compound & symmetry & method & result \\
\hline
K$_{3}$Li$_{2}$I$_{5}$ & Imm2 & PBEsol & CBM effective mass 0.33 m_e \\
La$_{3}$Pd$_{7}$Ag$_{2}$ & R$\bar{3}$m & r2SCAN & unscreened Drude ħω_p 2.86 eV; minimum Drude plasma frequency over polarization directions 2.40 eV; lowest plasmon frequency 9.00 eV; LSPR quality factor −ε′/ε″ (λ = 633 nm) 0.07; absorptance averaged over the solar spectrum in the opaque limit 42 %; light transmittance τ$_{v}$ of a 10 nm layer 24 % \\
Ag$_{3}$Bi & Pmmn & r2SCAN & DOS within ~0.2 eV of E$_{F}$ 0.319 states/eV per atom \\
Mg$_{6}$SiO$_{8}$ & Fm$\bar{3}$m & r2SCAN & elastic stiffness C11 293 GPa; elastic stiffness C12 91.4 GPa; elastic stiffness C44 136 GPa \\